| Compound | Space group | Method | Result | observed |
|---|---|---|---|---|
| La4CaN4 | I4/m, #87 | r2SCAN+rVV10 | volumetric mass density 5.99 g/cm³; energy relative to competing phases 35 meV/atom; cohesive energy per atom 5.64 eV per atom; DOS at EF 0.26 per eV per atom | - |
| Mg3CoO6 | R-3 | r²SCAN | volumetric mass density 3.773 g/cm³; average nearest-neighbor distance 1.891 Å; lattice constant a 8.392 Å; lattice parameter c 9.865 Å; mean bond length between the Co site and its 6 nearest neighbours 1.833 Å | - |
| Pd2TiHfGe4 | P4mm, #99 | r²SCAN | volumetric mass density 9.241 g/cm³; average nearest-neighbor distance 2.661 Å; lattice constant a 3.837 Å; lattice parameter c 8.905 Å; mean bond length between the Pd site and its 12 nearest neighbours 2.779 Å | - |
| Th2Ag2N2TeSe | R3m, #160 | r²SCAN | volumetric mass density 8.84 g/cm³; energy relative to competing phases 111 meV/atom; cohesive energy per atom 5.30 eV per atom | - |
| Y4Al2O9 | P21/c | r2SCAN+rVV10 | volumetric mass density 4.55 g/cm³; energy relative to competing phases 39 meV/atom; cohesive energy per atom 7.11 eV per atom | density 4.497 g/cm³ (ceramic, 99.5% dense, spark plasma sintered at 1800 C, Archimedes) |
| CrCuSrF6 | P2_1, #4 | r2SCAN+U | volumetric mass density 4.48 g/cm³; energy relative to competing phases 63 meV/atom | - |
| SnRh2Sr2 | Fdd2, #43 | r²SCAN | volumetric mass density 6.63 g/cm³ | - |
| Hf3CsB9 | P6/mmm, #191 | r²SCAN | volumetric mass density 7.84 g/cm³; cohesive energy per atom 6.35 eV per atom; DOS at EF 0.165 per eV per atom | - |